Simulation summary

When InTi4Te8 (R3m) is calculated with r2SCAN+rVV10 shifted to the HSE06 gap, the computed onset above band gap is 0.10 eV, the onset of direct absorption at 10 per μm is 0.93 eV, the direct absorption at 589 nm is 31 per μm and the efficiency of an ideal solar cell 0.5 μm thick by direct absorption is 20.5 %.
We ran r2SCAN meta-GGA on Sr2Ru2Ge2N(100) (C2/m) (outermost layer N, subsurface Sr and, on the other side, outermost layer Sr, subsurface RuGe) and found that its mean surface energy is 1.20 J/m² and its mean tensile surface stress averaged over directions is 0.4 N/m.
We ran r2SCAN meta-GGA on LaIn2Ge (P4mm) and found that its field gradient Vzz (La) is 5.89 ×10²¹ V/m², its field gradient's asymmetry (La) is 0.00, its quadrupole coupling size (La) is 29.4 MHz, its highest NQR line (La) is 6.29 MHz, its field gradient Vzz (In) is 5.80 ×10²¹ V/m² and its field gradient's asymmetry (In) is 0.97.
When BiSn3Te4 (R-3m) is calculated with r2SCAN+rVV10, the interband ε2 (3 eV) is 10 and the interband ε2 (5 eV) is 1.8.
When Lu2IBr5 (F222) (temperature: 300) is calculated with Boltzmann equation in PET-MAD, on a structure that the potential relaxed and DFT didn't, the mean lattice thermal conductivity at 300 K by the Boltzmann equation in a learned potential is 0.47 W/(m K), the lattice thermal conductivity in its best direction at 300 K by the Boltzmann equation in a learned potential is 0.51 W/(m K), the lattice thermal conductivity in its worst direction at 300 K by the Boltzmann equation in a learned potential is 0.43 W/(m K), the ratio of the best direction's lattice thermal conductivity to the worst's at 300 K by the Boltzmann equation in a learned potential is 1.19, the mean lattice thermal conductivity with one isotope of each element at 300 K by the Boltzmann equation in a learned potential is 0.47 W/(m K) and the mean width of the phonons, as a share of their frequency, at 300 K by the Boltzmann equation in a learned potential is 3.53 %.
We ran r2SCAN meta-GGA on Ag2Zn5Ga5 (C2/m) and found that its field gradient Vzz (Ag) is 1.66 ×10²¹ V/m² and its field gradient's asymmetry (Ag) is 0.73.
When CaPb3Mo2O10 (Pmm2) is calculated with rev-vdW-DF2 (remark: doubtful), the hole mass (harmonic mean over directions) is 1.216 m_e.
We ran r2SCAN meta-GGA on HfTaCSb (P63mc) and found that its density of states within about 0.2 eV of the Fermi level is 0.234 states/eV per atom.
We ran DFT (PBEsol) on Mn3FePd4 (P2/m) (under biaxial strain of -0.5% in the (001) plane) and found that its net magnetic moment is 2.02 μB/atom.
We ran PBEsol+DMFT at 600 K with a fixed double counting on FePd2ZnAs (P4/nmm) (double counting: fixed, bands: pbesol, kelvin: 600) and found that its magnetic ions' share of the states at the poorer edge of the gap by DMFT, taken as 0 if there is no gap or a wide band sets it is 0.00 %.
When Al3NPAs (Imm2) is calculated with WC (remark: doubtful), the hole mass (harmonic mean over directions) is 0.317 m_e.
We ran r2SCAN meta-GGA on Cu3Ag (Pmma) and found that its reflectance (450 nm) is 56 %, its reflectance (550 nm) is 67 %, its reflectance (633 nm) is 76 % and its reflectance (650 nm) is 79 %.
We ran r2SCAN meta-GGA on PtAu(10-10) (P6_3/mmc) (thickness t = 9.7 Å) and found that its surface energy is 1.09 J/m2.
We ran r2SCAN and r2SCAN+rVV10 on Ba4SnTe5 (I4) and found that its electronic permittivity is 6.59, its ionic permittivity is 15.5, its refractive index is 2.57, its birefringence is 0.064, its reflectance below the gap is 0.193 and its electronic polarisability is 64.4 Å³ per formula unit.
We ran HSE06 hybrid DFT on SrLaAuTeSe2 (Cmcm) and found that its computed band gap is 1.73 eV.
We ran HSE06 hybrid DFT on ScTe5 (Cmcm) and found that its computed band gap is 0.00 eV.
We ran GFN1-xTB (tight binding) on B6As5Sb (Cm) (lattice fixed to that of B6P5Sb) and found that its mean electron effective mass is 0.31 m_e.
We ran DFT (PBEsol) on Ti2PtAgAl2 (P-6m2) and found that its formation energy is -0.56 eV/atom.
When Hg4SeTe3 (Pmm2) is calculated with r2SCAN meta-GGA, the lowest optical phonon at the zone centre (negative if imaginary) is 13.41 cm⁻¹.
We ran r2SCAN meta-GGA on ZrTiSbAs (P-3m1) and found that its absorption of a small sphere in water (400 to 700 nm) is 13 μm²/μm³ and its absorption of a small sphere in water (700 to 1350 nm) is 5.7 μm²/μm³.
We ran r2SCAN+rVV10 shifted to the HSE06 gap on CdZn4Te5 (P3m1) and found that its refractive index at 589 nm (across c) is 2.98 and its refractive index at 589 nm (along c) is 3.04.
We ran r2SCAN meta-GGA on a (110)-cut slab of Ti3Te4 (~7 Å thick, outermost Te replaced by Se) (remark: doubtful) and found that its work function is 4.54 eV.
We ran Boltzmann equation in the hybrid HSE06 on HfSnO4 (Cmmm) (temperature: 300, grain: 20) and found that its mean lattice thermal conductivity at 300 K by the Boltzmann equation in HSE06 is 33.77 W/(m K), its lattice thermal conductivity in its worst direction at 300 K by the Boltzmann equation in HSE06 is 25.05 W/(m K), its ratio of the best direction's lattice thermal conductivity to the worst's at 300 K by the Boltzmann equation in HSE06 is 1.93, its mean width of the phonons, as a share of their frequency, at 300 K by the Boltzmann equation in HSE06 is 1.03 %, its share of the lattice thermal conductivity that is tunnelling between modes at 300 K by the Boltzmann equation in HSE06 is 1.02 % and its mean lattice thermal conductivity in HSE06 at 300 K in grains of 20 nm is 9.6 W/(m K).
We ran r2SCAN+rVV10 on RbAgPbCl6 (P312) and found that its electron density of states mass is 1.6 m_e, its effective density of conduction states at 300 K is 4.9e+19 per cm³, its distance to the next conduction band is 4.01 eV, its hole mass is 16 m_e, its hole density of states mass is 17 m_e and its effective density of valence states at 300 K is 1.8e+21 per cm³.